Within r2SCAN+rVV10, Pu₃InRb₃S₈ (R-3m, #166) is found to have a spin polarisation of current of 100 %. Within r2SCAN+rVV10, K3Cr3TaSe8 (R-3m) is found to have a spin polarisation of current of 100 %. Th₃Ce₃O₁₁ (Pm, #6) was studied in r2SCAN+U, where its spin polarisation of current equals 100 %. Within r2SCAN+U, Pu₂KF₆ (I4/mmm, #139) is found to have a spin polarisation of current of 100 %.